tetragonal GeSi<sub>4</sub>Sn [I-4m2], +4.5% biaxial strain in (001), no Poisson relaxation by PET-OMAD-S (machine-learned potential) -> E(ε) − E(0) 42.41 meV/atom, mean biaxial stress (tension positive) 6.100 GPa
zinc-blende indium monophosphide, -2.4% [110] uniaxial strain by Vashishta (force field) -> E(ε) − E(0) 3.891 meV/atom, uniaxial stress (+ tensile, − compressive) -2.046 GPa
tetragonal N<sub>2</sub>Sr<sub>2</sub>Zn [I4/mmm], (001) plane strained biaxially by +2.25% by PET-MAD-S 1.6 (machine-learned potential) -> E(ε) − E(0) 7.900 meV/atom, mean biaxial stress (tension positive) 2.812 GPa
rock-salt BaS [Fm-3m], +2.4% biaxial strain in the (001) plane, other dimensions held by PBEsol -> E(ε) − E(0) 11.86 meV/atom, mean biaxial stress (tension positive) 2.484 GPa
orthorhombic AlAs<sub>3</sub>Ga<sub>3</sub>P [Amm2], +1.6% [010] uniaxial strain, lateral dimensions fixed by PET-OMAD-S (machine-learned potential) -> E(ε) − E(0) 2.200 meV/atom, uniaxial stress (+ tensile, − compressive) 1.972 GPa
trigonal CaGaHSi [P3m1], +3% biaxial strain in (0001), no Poisson relaxation by PBEsol -> E(ε) − E(0) 17.00 meV/atom
pyrophanite (manganese metatitanate), (0001) plane strained biaxially by -3% by rigid-ion Morse (force field) -> E(ε) − E(0) 24.16 meV/atom, mean biaxial stress (tension positive) -11.94 GPa
hexagonal H<sub>2</sub>LaNiSn [P6<sub>3</sub>/mmc], -1.5% [0001] uniaxial strain by PET-OMat-S (machine-learned potential) -> E(ε) − E(0) 1.015 meV/atom, uniaxial stress (+ tensile, − compressive) -1.413 GPa
monoclinic La<sub>2</sub>O<sub>8</sub>SbTa [Cm], (010) plane strained biaxially by -1% by HSE06+D3(BJ) (remark: doubtful: it includes the strain energy of another functional's geometry) -> E(ε) − E(0) -0.602 meV/atom
rock-salt calcium monoselenide, (001) plane strained biaxially by +2% by PET-OMat-S (machine-learned potential) -> E(ε) − E(0) 7.096 meV/atom, mean biaxial stress (tension positive) 2.053 GPa
tetragonal BCa<sub>3</sub>N<sub>3</sub> [P4/mmm], -3.6% biaxial strain in (001), no Poisson relaxation by SevenNet-l3i5 (machine-learned potential) -> E(ε) − E(0) 22.07 meV/atom, mean biaxial stress (tension positive) -7.152 GPa
cubic aluminium [Fm-3m], (110) plane strained biaxially by +1% by PBE+D3(BJ) (remark: doubtful: the k-mesh, or the interpolation on it, may be too coarse) -> E(ε) − E(0) 1.424 meV/atom, mean biaxial stress (tension positive) 1.730 GPa
tetragonal AlGaSb<sub>2</sub> [P-4m2], (001) plane strained biaxially by +1.2% by PET-OMAD-S (machine-learned potential) -> E(ε) − E(0) 1.832 meV/atom, mean biaxial stress (tension positive) 0.842 GPa
orthorhombic AsIn<sub>3</sub>PSb [Imm2], (001) plane strained biaxially by -0.75% by PET-OMAD-S (machine-learned potential) -> E(ε) − E(0) 0.645 meV/atom, mean biaxial stress (tension positive) -0.480 GPa
B-type Sc2O3 [C2/m], +1.5% uniaxial strain along [001] by MACE-MPA-0 (machine-learned potential) -> E(ε) − E(0) 2.155 meV/atom, uniaxial stress (+ tensile, − compressive) 4.016 GPa
rock-salt strontium monoselenide [Fm-3m], strained +6.75% in shear between [001] and [110] by LDA -> E(ε) − E(0) 9.043 meV/atom, shearing stress 1.488 GPa